First-principles data

Li11Nb12O36 (space group P1) by r2SCAN → elastic stiffness constant C11 192 GPa, elastic stiffness constant C12 71.7 GPa, elastic stiffness constant C13 51.2 GPa, elastic stiffness constant C22 227 GPa, elastic stiffness constant C23 70.1 GPa, elastic stiffness constant C33 198 GPa